Compound, Symmetry, Functional, Cell volume V (Z = 2) [Å³]
monoclinic CoNiPt6Si8, Cm, AM05, 448.7